Simulation summary

PBEsol predicts that Cd2Si2As3N [C2] has an avg. distance from As to its 4 NNs of 2.496 Å and an avg. distance from N to its 4 NNs of 2.056 Å.